Computed values

With DFT-PBEsol, we obtain for Al₄Ni₂PtCo (I4mm, no. 107) a volume of the conventional unit cell of 197.0 Å³, a number of atoms in the cell of 16 and a volume per atom of 12.31 Å³.

With PET-MAD-S 1.6 (machine-learned potential), we obtain for Nb₅Ta (C2/m, no. 12) a unit cell volume of 218.8 Å³ and a number of formula units Z of 2.

With DFT-r2SCAN, we obtain for In₁₀Ca₇ (R3̄m, no. 166) a volume of the unit cell (hexagonal axes, 51 atoms) of 1488 Å³ and a volume per atom of 29.17 Å³.

Calculations on C5P4 (R3c) with HSE06+D3(BJ) yield a volume of the unit cell (hexagonal axes) of 1101 Å³ and a number of atoms in the cell of 54.

Calculations on InCd₂NaS₄ (I4̄2m, no. 121) with ωB97X yield a volume of the unit cell (Z = 2) of 414.5 Å³.

With r2SCAN+rVV10, we obtain for NiFeHf₄As₂ (Pm, no. 6) a unit-cell volume of 135.8 Å³ and a number of atoms in the cell of 8.

Calculations on WMnO₄ (P2/c, no. 13) with r2SCAN+U, at 300 K with vibrations yield a conventional cell volume (Z = 2) of 140.5 Å³ and a volume per atom of 11.71 Å³.

With DFT-HSE06, we obtain for Nb₃BeTa₂ (R3̄m, no. 166) a volume of the unit cell (hexagonal axes) of 302.5 Å³ and a number of formula units Z of 3.

With r2SCAN+U+rVV10, we obtain for CaAg2MnBr6 (R-3) a unit cell volume (hexagonal axes) of 825.6 Å³, a number of formula units Z of 3 and a volume per atom of 27.52 Å³.

With PET-OMat-S (machine-learned potential), we obtain for TaP (P6̄2m, no. 189) a cell volume of 107.8 Å³ and a number of atoms in the cell of 6.

Calculations on ThLaN₂Br (I4mm, no. 107) with r2SCAN+rVV10 yield a unit cell volume (Z = 2) of 223.3 Å³.

Calculations on ScSbO₄ (I4₁/amd, no. 141) with DFT (LDA) yield a volume of the unit cell of 302.3 Å³ and a number of atoms in the cell of 24.

Calculations on IrTaNb₂ (P4₂/mmc, no. 131) with DFT-r2SCAN yield a cell volume V (Z = 2) of 136.3 Å³.

Calculations on IrNiP (P4/nmm) with MACE-MPA-0 (machine-learned potential) yield a unit cell volume of 72.66 Å³ and a number of formula units Z of 2.

Calculations on Zn₄Ag₃LiPd₄Ba₄ (R3m, no. 160) with DFT-HSE06 yield a volume of the unit cell (hexagonal axes) of 1218 Å³ and a number of atoms in the cell of 48.

With r2SCAN+U, we obtain for SrMoO3 (C2/m) a volume of the conventional unit cell of 256.6 Å³, a number of formula units Z of 4 and a volume per atom of 12.83 Å³.